{"compound": "Ta2BaO6", "space_group": "#123", "method": "r²SCAN", "heat of formation [eV per atom]": -3.23}